| Crystal | Space group | Theory | Result |
|---|---|---|---|
| triclinic Cs4PdP2S8 | P-1 | r²SCAN+rVV10 | stiffness coefficient c45 0.5 GPa; stiffness coefficient c46 -0.2 GPa; stiffness coefficient c56 -1.7 GPa |
| hexagonal strontium palladium phosphide (Sr2Pd6P3) | P-62m | r²SCAN | stiffness coefficient c11 170 GPa; stiffness coefficient c12 82.4 GPa; stiffness coefficient c13 79.2 GPa; stiffness coefficient c33 175 GPa; stiffness coefficient c44 48.4 GPa |
| orthorhombic Sn2O(CN2) | Pccn | r²SCAN | stiffness coefficient c44 24.7 GPa; stiffness coefficient c55 10.6 GPa; stiffness coefficient c66 26.3 GPa |
| Sr2AgAu | Pmc21 | r²SCAN | stiffness coefficient c44 16.6 GPa; stiffness coefficient c55 21.9 GPa; stiffness coefficient c66 22.7 GPa |